Compound  Symmetry  Functional  Result
ZrS2  P63mc  r²SCAN+rVV10  cell volume V 138.7 Å³; number of formula units Z 2
Co2TaB4  Immm  HSE06  unit cell volume (14 atoms) 115.4 Å³